Within r2SCAN meta-GGA, MgCdZnO₃ (space group No. 156) (-1.5% (0001) biaxial strain) is found to have a strain normal to the (0001) plane of 1.130 %.

In3GaS3Se3 (space group R3) (-3% biaxial strain in the (0001) plane) was studied in r2SCAN meta-GGA, where its strain normal to the (0001) plane equals 2.669 %.